Computed values

When Al2Zn [I4/mmm, no. 139] is calculated with r2SCAN, the modulus of elasticity in shear is 36.1 GPa, the elastic modulus is 95.6 GPa, the lateral contraction ratio ν is 0.32, the calculated density is 4.27 g/cc, the bulk modulus B is 90.8 GPa and the universal anisotropy index A^U is 0.06.
When non-crystalline C0.92H0.08 (mass density 3.156 g cm⁻³) is calculated with r2SCAN+rVV10 (remark: a learned potential made the glass; the glass is under strong stress), the cell pressure is 14.8 GPa.
When Hg5Mg2Te7 [R3m, no. 160] is calculated with PET-OMat-S (machine-learned potential), the volume is 36.3 A^3/atom.
We ran PBE on Sn2GaV2 [Cmce, no. 64] and found that its maximum atom-resolved spin moment is 0.000 μ_B.